DFT results

Q: What does spin-polarised G0W0@r2SCAN give for CoCrO4 [Cmcm] (start: r²SCAN)?
A: The E(lowest empty d) − E_CBM (G0W0, r2SCAN starting point) is 0.00 eV.

Q: What does spin-polarised G0W0@r2SCAN give for MnCrRh2O6 [P1] (start: r²SCAN)?
A: The E(lowest empty d) − E_CBM (G0W0, r2SCAN starting point) is 0.00 eV.